1. ZnF$_{2}$ (#60): fully quasi-harmonic phonons in HSE06 (with r2SCAN's k-mesh correction) mean linear thermal expansion at 300 K in the full quasi-harmonic approximation by HSE06 12.4 10⁻⁶/K; vs measured: ZnF2 (P42/mnm): linear thermal expansion coefficient 9.8 10⁻⁶/K